Simulation summary

With DFT (r2SCAN), we obtain for Nb4C2SbP [P-6m2] a reflectance trough wavelength of 610 nm and a reflectance R(λ_dip) of 54 %. With r2SCAN+rVV10, we obtain for C₁₁H₁₆Cl₂CuN₄ [P1̄, #2] an electron DOS mass mde of 17 m₀, an effective conduction band density of states (300 K) of 1.8e+21 cm⁻³, an energy of the next same-spin conduction band above the lowest conduction band of 2.87 eV, an effective hole mass of 25 m₀, a hole DOS effective mass of 14 m₀ and a valence band effective density of states Nv at room temperature of 1.3e+21 cm⁻³. With DFT (LDA), we obtain for Ti3W2Rh [P4/mmm] a DOS near EF (about ±0.4 eV) of 0.988 states/eV per atom. Calculations on AgK₃O₈S₂ [P3̄m1, #164] with DFT (r2SCAN) yield an electron DOS mass mde of 0.63 m₀, an effective conduction band density of states (300 K) of 1.2e+19 cm⁻³, a splitting between the lowest and second-lowest conduction bands of 2.94 eV, an effective hole mass of 4.9 m₀, a hole DOS effective mass of 16 m₀ and a valence band effective density of states Nv at room temperature of 1.6e+21 cm⁻³. With r2SCAN with HSE06 band edges, we obtain for a Li interstitial defect (Liᵢ) in c-indium oxide (in the growth that favours it most) a ΔHf (EF = E_VBM + Eg/2) of -0.76 eV. With r2SCAN+rVV10, we obtain for Na3AmSb2 [P-3m1] an occupied Sb 5p band center relative to the Fermi level of -1.48 eV. Calculations on Br₃Cl₄Pu₃ [I4̄3d, #220] with r2SCAN+U yield a g(EF) of 1.21 per eV per atom. Calculations on conduction-band electrons in Al₁₀O₁₆Zn [R3m, #160] with r2SCAN + spin-orbit coupling yield a S (900 K, doping 1e+18 cm⁻³) of -522 μV/K, a S (900 K, doping 1e+19 cm⁻³) of -326 μV/K and a S (900 K, doping 1e+20 cm⁻³) of -146 μV/K. Calculations on Ba₆O₁₅Pd₅ [C2, #5] with DFT (r2SCAN) yield a 5p-projected electron count per Ba site in the occupied bands of 5.9, an occupied Ba 5p band center relative to the valence band maximum of -11.54 eV, a 4d-projected electron count per Pd site in the occupied bands of 8.0, an occupied Pd 4d band center relative to the valence band maximum of -3.79 eV, a 2p-projected electron count per O site in the occupied bands of 5.1 and an occupied O 2p band center relative to the valence band maximum of -2.96 eV. With r2SCAN+rVV10, we obtain for β-potassium ditelluride a crystal density of 3.41 g/cc, an energy relative to competing phases of 17 meV/atom and an atomisation energy per atom of 2.71 eV atom⁻¹. Calculations on CuFeO2 [Pc] with r2SCAN+U yield an energy lowering from the most stable collinear to a spiral spin structure of 11.6 meV per magnetic atom, a turn angle per unit length of the magnetic spiral of 381 ° per nm, a pitch length of the magnetic spiral of 9 Å and an angular deviation δθ from collinearity for the nearest twisted spin pair in the magnetic spiral of 76 °. With G₀W₀@r2SCAN, we obtain for Hg2CdZnS4 [I-42m] a minimum direct band gap Eg (G0W0 on r2SCAN) of 1.46 eV and an offset of the smallest direct gap above the band gap in G0W0 starting from r2SCAN of 0.00 eV. Calculations on MgTi2MnIr2Al2 [P-4m2] with DFT (r2SCAN) yield a highest-frequency Al NQR line of 0.336 MHz. Calculations on Ag₃Zn [Pm3̄m, #221] with DFT (r2SCAN) yield a DOS near EF (about ±0.2 eV) of 0.257 states/eV per atom, an average band velocity magnitude at EF of 12.51 10⁵ m/s, an intraband plasma frequency ωp (isotropic average) of 8.525 eV and an orientationally averaged ρλ figure of merit of 9.061 10⁻¹⁶ Ω m². With DFT (r2SCAN), we obtain for BaMg₂S₃ [Immm, #71] an energy above the ground-state hull of 23 meV/atom, an atomisation energy per atom of 4.29 eV atom⁻¹ and a crystal density of 3.37 g/cc. Calculations on Ba₂F₂O₂ [P2₁/c, #14] with hybrid DFT (HSE06) yield a theoretical minimum direct band gap of 5.11 eV and a bandgap calculated with spin–orbit coupling (SOC) of 5.06 eV. Calculations on Br₆LaSrTl [P3̄1c, #163] with r2SCAN+rVV10 yield a shortest La–Br distance of 2.95 Å, a shortest Sr–Br distance of 3.04 Å and a shortest Tl–Br distance of 3.29 Å. With DFT (r2SCAN), we obtain for FeMnRu₂ [P4/mmm, #123] an elastic constant C11 of 387 GPa, an elastic constant C12 of 81.3 GPa, an elastic constant C13 of 184 GPa, an elastic constant C33 of 281 GPa, an elastic constant C44 of 159 GPa and an elastic constant C66 of 58.5 GPa. With r2SCAN+rVV10, we obtain for P42/nmc HfO2(101) on Fm-3m Rb2Te(111) an ideal work of separation of 0.48 J/m^2, a shortest nearest-neighbor distance across the interface of 2.87 Å and an interfacial dipole shift of 1.80 eV. Calculations on β-molybdenum digermanide with r2SCAN + spin-orbit coupling (remark: The undoped crystal's own electrons and holes change the coefficient by 10 μV/K or more up to 10²⁰ per cm³ at 300 K, up to 10²¹ at 600 K and up to 10²¹ at 900 K, and the second set's often at heavier doping and lower temperature too. Those values, of which some even have their sign reversed, hang on the overlap, and on giving electrons and holes the same relaxation time. HSE06 gives these bands no gap) yield a conductivity-to-relaxation-time ratio (undoped, a direction, 300 K) of 80 ×10¹⁸ per Ω m s, a conductivity-to-relaxation-time ratio (undoped, a direction, 600 K) of 85 ×10¹⁸ per Ω m s, a conductivity-to-relaxation-time ratio (undoped, a direction, 900 K) of 94 ×10¹⁸ per Ω m s, a relaxation-time-normalized electrical conductivity of the undoped crystal parallel to the c axis at room temperature of 130 ×10¹⁸ per Ω m s, a relaxation-time-normalized electrical conductivity of the undoped crystal parallel to the c axis at 600 K of 140 ×10¹⁸ per Ω m s and a relaxation-time-normalized electrical conductivity of the undoped crystal parallel to the c axis at 900 K of 160 ×10¹⁸ per Ω m s. With hybrid DFT (HSE06), we obtain for La16Ga15AlO48 [R-3] a total magnetic moment per atom of 0.00 μB per atom. Calculations on Ag₂EuSi₂ [I4/mmm, #139] with hybrid DFT (HSE06) (remark: without LO-TO splitting) yield a highest Γ-point phonon frequency of 437 1/cm. With r2SCAN+rVV10, we obtain for C₁₈H₂₀N₂O₄S₂ [P1̄, #2] a Pugh ratio (K/G) of 1.98, a longitudinal sound velocity of 4.20 km/s, a vt of 2.31 km/s, an average acoustic velocity of 2.57 km/s, a Debye characteristic temperature of 364 K and a minimum phonon thermal conductivity of 1.1 W/(m·K). Calculations on ZnGaAl [C2/m] with DFT (r2SCAN) yield a shortest Zn–Ga distance of 2.62 Å, a shortest Zn–Zn bond length of 2.62 Å and a shortest Zn–Al distance of 2.74 Å.